At the r²SCAN+rVV10 level, monoclinic GaSc$_{6}$Te$_{5}$ [No. 12] (remark: metallic, and in good metals electrons carry most of the heat) shows a B/G of 1.68, a P-wave velocity V$_{P}$ of 4.68 km/s, a shear wave velocity of 2.70 km/s, an average acoustic velocity of 2.99 km/s, a Debye temperature θ$_{D}$ of 306 K and a κ$_{L}$,min of 0.66 W m⁻¹ K⁻¹.

According to DFT-r2SCAN, orthorhombic Hf$_{3}$MgZn$_{4}$ [No. 47] (remark: metallic, and in good metals electrons carry most of the heat) has a B/G of 2.43, a P-wave velocity V$_{P}$ of 4.12 km/s, a shear wave velocity of 2.12 km/s, an average acoustic velocity of 2.38 km/s, a Debye temperature θ$_{D}$ of 272 K and a κ$_{L}$,min of 0.69 W m⁻¹ K⁻¹.

At the DFT-r2SCAN level, monoclinic C$_{3}$Cl$_{5}$Gd$_{6}$ [No. 12] (remark: metallic, and in good metals electrons carry most of the heat) shows a B/G of 1.54, a P-wave velocity V$_{P}$ of 3.94 km/s, a shear wave velocity of 2.32 km/s, an average acoustic velocity of 2.57 km/s, a Debye temperature θ$_{D}$ of 273 K and a κ$_{L}$,min of 0.61 W m⁻¹ K⁻¹.

At the r²SCAN+U level, trigonal F$_{6}$InMoZn [No. 149] shows a B/G of 3.32, a P-wave velocity V$_{P}$ of 3.54 km/s, a shear wave velocity of 1.64 km/s, an average acoustic velocity of 1.85 km/s, a Debye temperature θ$_{D}$ of 214 K and a κ$_{L}$,min of 0.57 W m⁻¹ K⁻¹.

At the DFT-r2SCAN level, BaAg3 [R-3m] (remark: metallic, and in good metals electrons carry most of the heat) shows a B/G of 2.42, a P-wave velocity V$_{P}$ of 3.06 km/s, a shear wave velocity of 1.58 km/s, an average acoustic velocity of 1.77 km/s, a Debye temperature θ$_{D}$ of 175 K and a κ$_{L}$,min of 0.38 W m⁻¹ K⁻¹.

According to DFT-r2SCAN, monoclinic Mn$_{2}$N$_{8}$NiSr$_{8}$ [No. 12] has a B/G of 1.88, a P-wave velocity V$_{P}$ of 4.95 km/s, a shear wave velocity of 2.76 km/s, an average acoustic velocity of 3.08 km/s, a Debye temperature θ$_{D}$ of 345 K and a κ$_{L}$,min of 0.83 W m⁻¹ K⁻¹.

At the DFT-r2SCAN level, monoclinic AlFePt$_{3}$ [No. 15] (remark: metallic, and in good metals electrons carry most of the heat) shows a B/G of 3.02, a P-wave velocity V$_{P}$ of 4.50 km/s, a shear wave velocity of 2.16 km/s, an average acoustic velocity of 2.43 km/s, a Debye temperature θ$_{D}$ of 297 K and a κ$_{L}$,min of 0.83 W m⁻¹ K⁻¹.

At the r²SCAN+U level, monoclinic Co$_{5}$O$_{8}$ [No. 5] shows a B/G of 2.28, a P-wave velocity V$_{P}$ of 6.97 km/s, a shear wave velocity of 3.67 km/s, an average acoustic velocity of 4.10 km/s, a Debye temperature θ$_{D}$ of 569 K and a κ$_{L}$,min of 1.7 W m⁻¹ K⁻¹.